First-principles data

formula & space group & functional & result \\
\hline
LiAg3HfTe4 & P-43m & r2SCAN+rVV10 & unit cell volume 267.5 Å³; number of atoms in the cell 9; volume per atom 29.72 Å³ \\
BaGa & I4/mmm & DFT-PBEsol & unit cell volume (16 atoms) 492.8 Å³ \\